Calculated properties

Tl2HgGeTe4 [I-42m] was studied in r2SCAN meta-GGA, where its cell volume V (Z = 2) equals 525.9 Å³ and its volume per atom equals 32.87 Å³.

Within PET-OMat-S (machine-learned potential), CoAg4Ni3 [Pm, monoclinic] is found to have a unit-cell volume of 114.9 Å³ and a number of formula units Z of 1.

Within HISS, SbScO3 [R3m, rhombohedral] is found to have a volume of the unit cell (hexagonal axes, 15 atoms) of 219.7 Å³.

Within r2SCAN meta-GGA, Pa2NiIn4Te2 [I4/mmm] is found to have a unit cell volume (Z = 2) of 454.7 Å³.

Rb4La4HfOsTa6O28 [Cm, monoclinic] was studied in r²SCANh, where its unit cell volume (88 atoms) equals 1343 Å³ and its volume per atom equals 15.26 Å³.

Within r²SCAN+U, Ni3MnCl8 [P2/m, monoclinic] is found to have a conventional cell volume of 263.3 Å³ and a number of atoms in the cell of 12.

Sr2Bi2O2S3 [C2/m, monoclinic] was studied in DFT (PBEsol), where its cell volume V equals 398.8 Å³, its number of formula units Z equals 2 and its volume per atom equals 22.15 Å³.

V2OH2F2 [C2/c, monoclinic] was studied in HSE06 hybrid DFT, where its volume of the unit cell equals 308.7 Å³ and its number of formula units Z equals 4.